Simulation summary

According to DFT (r2SCAN), trilithium niobate [#62] has an E_ST (electron) of 1.03 eV, a depth of the electron polaron state below the conduction band minimum of 2.26 eV and a depth of the small electron polaron state localised on niobium of 2.26 eV.
According to DFT (r2SCAN), Cd2Ta2O7 [Fd-3m] (remark: no self-trapped carrier was found) has an E_ST (electron) of 0.00 eV.